Computed values

formula, symmetry, case, method, Seebeck coefficient at 900 K (doping 1e+18 per cm³) [μV/K], Seebeck coefficient at 900 K (doping 1e+19 per cm³) [μV/K], Seebeck coefficient at 900 K (doping 1e+20 per cm³) [μV/K], Seebeck coefficient at 900 K (doping 1e+21 per cm³) [μV/K]
MgHg2S3, "Imm2, No. 44", holes in the valence band, HSE06+SOC, 714, 516, 323, 152
AgCd2InSe4, "I-42m, No. 121", holes in the valence band, HSE06+SOC, 671, 478, 287, 131
ferroelectric SrBi2Ta2O9, -, holes in the valence band, r2SCAN+SOC, 841, 643, 444, 246
vacancy-ordered layered perovskite Cs3Bi2Br9, -, electrons in the conduction band, HSE06+SOC, -610, -412, -221, -50
AgZrF5, Immm, holes, r2SCAN+SOC, 824, 626, 427, 226
Hg3AsS4Cl, "P6_3mc, No. 186", electrons in the conduction band, r2SCAN+SOC, -557, -359, -170, -48
Y3CuGeSe7, "P6_3, No. 173", electrons in the conduction band, HSE06+SOC, -621, -423, -232, -70